Computed values

DFT-r2SCAN predicts that AlSnO3 in P-31m, #162 (300 K) has a κL along a in a single 100 nm grain of 11 W/(m K), a b-axis κph within one 100 nm crystallite of 11 W/(m K) and a κL along c in a single 100 nm grain of 4.7 W/(m K).